Simulation summary

r2SCAN predicts that Ba2PF (space group Pnma, #62) has a density of 4.49 g/cm³, an energy above competing phases of 9 meV/atom and a cohesive energy of 4.42 eV/atom.

r2SCAN gives Fe7Si6 (space group R-3) a density of 7.00 g/cm³, an energy above competing phases of 11 meV/atom, a cohesive energy of 4.92 eV/atom and a states at Fermi level of 0.13 per eV per atom.

r2SCAN+rVV10 predicts that AuScS2 (space group R-3m) has a density of 5.68 g/cm³ and a cohesive energy of 4.89 eV/atom.

r2SCAN predicts that Pr3Ir7Ga2 (space group R-3m, #166) has a density of 14.55 g/cm³, an energy above competing phases of -13 meV/atom and a states at Fermi level of 0.61 per eV per atom.

r2SCAN gives tetradymite-type Sb2Te2S a density of 5.65 g/cm³, an energy above competing phases of 4 meV/atom and a cohesive energy of 2.70 eV/atom.

r2SCAN+rVV10 predicts that a-SiO2-Al2O3-TiO2 (molar ratio 75:8.7:16.3) (remark: a learned potential made the glass) has a density of 2.422 g/cm³, a Young's modulus of 68.056 GPa, a mean coordination of the cations of 4.124, a mean bond length of 1.681 Å and a formation energy of -3.014 eV/atom.

r2SCAN predicts that Ag2MgO4 (space group I4_1/a, #88) has a density of 6.34 g/cm³, an energy above competing phases of 89 meV/atom and a cohesive energy of 3.53 eV/atom.

r2SCAN predicts that CaBiZnVO6 (space group Ama2) has a density of 5.22 g/cm³, an energy above competing phases of 90 meV/atom and a cohesive energy of 5.01 eV/atom.

r2SCAN predicts that Sc5Sn4 (space group C2/m, #12) has a density of 5.620 g/cm³, a mean distance to the nearest neighbour of 2.963 Å, a lattice constant a of 11.04 Å, a lattice constant b of 4.343 Å, a lattice constant c of 9.720 Å and a β of the conventional cell of 117.5 °.

r2SCAN predicts that BaCuZnSn2 (space group I-4m2, #119) has a density of 6.75 g/cm³.

r2SCAN predicts that Ba2MoSnAs4 (space group Pnma) has a density of 5.07 g/cm³, an energy above competing phases of 111 meV/atom and a cohesive energy of 3.78 eV/atom.

r2SCAN predicts that GeTaO4 (space group C2/c, #15) has a density of 7.55 g/cm³, an energy above competing phases of 56 meV/atom and a cohesive energy of 6.30 eV/atom.

r2SCAN gives Ba4In2O7 (space group P2_1/c, #14) a density of 6.24 g/cm³, an energy above competing phases of 30 meV/atom and a cohesive energy of 4.96 eV/atom.

HSE06 predicts that Cu2CdGeSe2S2 (space group Fmm2, #42) (superlattice with 1/1 periodicity) has a density of 5.123 g/cm³, a mean distance to the nearest neighbour of 2.339 Å, a lattice constant a of 7.956 Å, a lattice constant b of 8.020 Å, a lattice constant c of 10.86 Å and a mean distance from Se to its 4 nearest neighbours of 2.475 Å.

r2SCAN+rVV10 gives AsF (space group P21) a density of 4.09 g/cm³, an energy above competing phases of 37 meV/atom and a cohesive energy of 3.47 eV/atom.

r2SCAN gives Mg2FeH6 (space group Fm-3m, #225) a density of 2.85 g/cm³ and a cohesive energy of 2.78 eV/atom. When it is measured, the density is 2.74 g/cm³.

r2SCAN predicts that Co2Ni4B (space group P21/c) has a density of 8.77 g/cm³, an energy above competing phases of 42 meV/atom, a cohesive energy of 5.00 eV/atom and a states at Fermi level of 0.75 per eV per atom.

r2SCAN+rVV10 predicts that CsHg2Cl5 (space group P21/m) has a density of 5.09 g/cm³, an energy above competing phases of 0 meV/atom and a cohesive energy of 2.36 eV/atom.

r2SCAN gives Ru3O3F8 (space group P4/mcc, #124) a density of 3.96 g/cm³, an energy above competing phases of 70 meV/atom and a cohesive energy of 4.08 eV/atom.

r2SCAN gives NdCu4Si2 (space group P4_2/mnm, #136) a density of 7.22 g/cm³, an energy above competing phases of 98 meV/atom and a states at Fermi level of 0.36 per eV per atom.

r2SCAN+rVV10 predicts that MnMoS4 (space group Cmm2, #35) (remark: elastically unstable) has a density of 4.36 g/cm³.

r2SCAN gives YPd4Al8 (space group I4/mmm, #139) a density of 5.82 g/cm³, an energy above competing phases of 38 meV/atom, a cohesive energy of 4.54 eV/atom and a states at Fermi level of 0.25 per eV per atom.

r2SCAN+rVV10 predicts that a-SiO2-SrO-TiO2 (molar ratio 50:30:20) (remark: a learned potential made the glass) has a density of 3.312 g/cm³, a Young's modulus of 65.383 GPa, a mean coordination of the cations of 5.077, a mean bond length of 2.075 Å and a formation energy of -3.167 eV/atom.

r2SCAN predicts that CdZn4S5 (space group P3m1, #156) has a density of 4.29 g/cm³, an energy above competing phases of 23 meV/atom and a cohesive energy of 3.10 eV/atom.